First-principles data

* Ba3 Cd1 O9 Ta2 (space group P-3m1): SevenNet-0 (machine-learned potential) cell volume (15 atoms) 225.8 Å³